DFT results

crystal & space group & method & result \\
\hline
Li9Sn4 & P63/mmc & PBE & unit cell volume 499.7 Å³; number of atoms in the cell 26 \\
Ir2GeSi & P21/m & PBEsol & unit cell volume (8 atoms) 117.9 Å³ \\
PbGe2SiO8 & Cmmm & PBEsol & unit cell volume (Z = 2) 241.6 Å³ \\
LaAuGa2Al4 & P4/mmm & TM & unit cell volume (8 atoms) 152.0 Å³ \\
NbZrTaO6 & P3m1 & MACE-MPA-0 (machine-learned potential) & unit cell volume (Z = 1) 97.54 Å³ \\
Lu3MgZrN5 & Cm & r2SCAN & unit cell volume 252.6 Å³; number of formula units Z 2 \\
Pb2SSe & R-3m & PBEsol & unit cell volume (hexagonal axes) 324.2 Å³; number of formula units Z 3 \\
Mg2Pt4Si3 & Cmce & r2SCAN & unit cell volume (Z = 4) 561.6 Å³; volume per atom 15.60 Å³ \\
Ca3Mg2Cu2As4 & P-3m1 & PBEsol & unit cell volume 228.4 Å³; number of formula units Z 1 \\
L12 TaCo3 & Pm-3m & r2SCAN & unit cell volume (Z = 1) 47.40 Å³ \\
Cd3Bi2S2Cl8 & C2/m & r2SCAN+rVV10 & unit cell volume 777.5 Å³; number of formula units Z 2; volume per atom 25.92 Å³ \\
SnHfO3 & R3m & LDA & unit cell volume (hexagonal axes) 203.8 Å³; number of formula units Z 3 \\
Pb2TiTaO6 & P4/mmm & MACE-MPA-0 (machine-learned potential) & unit cell volume 132.7 Å³; number of formula units Z 1 \\
CdGa2SnSb4 & I-4 & r2SCAN+rVV10 & unit cell volume 500.3 Å³; number of atoms in the cell 16 \\
gallium antimonide & P6/mmm & PBEsol & unit cell volume (2 atoms) 47.04 Å³; volume per atom 23.52 Å³ \\
D022 titanium trialuminide & - & mBEEF & unit cell volume 124.5 Å³; number of atoms in the cell 8 \\